Simulation summary

We ran r²SCAN on Rh5Cu3 (R-3m) and found that its volume is 13.0 Å³ per atom.

When ordered Mg0.5Zn0.5O (I4_1/amd) is calculated with GGA-PBEsol, the volume is 9.5 Å³ per atom.